DFT results

- Al3Pt4Mg (Pmma, orthorhombic): DFT-r2SCAN absorption of a small sphere in water (400 to 700 nm) 19 μm²/μm³, absorption of a small sphere in water (700 to 1350 nm) 5.2 μm²/μm³
- SnAu2Pd9 (P4/mmm, tetragonal): DFT-r2SCAN absorption of a small sphere in water (400 to 700 nm) 19 μm²/μm³, absorption of a small sphere in water (700 to 1350 nm) 3.9 μm²/μm³
- AgSeF6 (P312, trigonal): DFT-r2SCAN absorption of a small sphere in water (400 to 700 nm) 3.7 μm²/μm³, absorption of a small sphere in water (700 to 1350 nm) 22 μm²/μm³
- La5RhTe4 (I4/mmm): r2SCAN+rVV10 absorption of a small sphere in water (400 to 700 nm) 11 μm²/μm³, absorption of a small sphere in water (700 to 1350 nm) 16 μm²/μm³
- Pt3IrSc2Ge4 (P-4m2, tetragonal): DFT-r2SCAN absorption of a small sphere in water (400 to 700 nm) 15 μm²/μm³, absorption of a small sphere in water (700 to 1350 nm) 5.3 μm²/μm³
- Ga2ZnAg4 (Immm, orthorhombic): DFT-r2SCAN absorption of a small sphere in water (400 to 700 nm) 12 μm²/μm³, absorption of a small sphere in water (700 to 1350 nm) 2.1 μm²/μm³
- Ba2Ge3 (Imm2, orthorhombic): DFT-r2SCAN absorption of a small sphere in water (400 to 700 nm) 13 μm²/μm³, absorption of a small sphere in water (700 to 1350 nm) 7.2 μm²/μm³
- Ga2Pd8P (C2/m, monoclinic): DFT-r2SCAN absorption of a small sphere in water (400 to 700 nm) 18 μm²/μm³, absorption of a small sphere in water (700 to 1350 nm) 5.4 μm²/μm³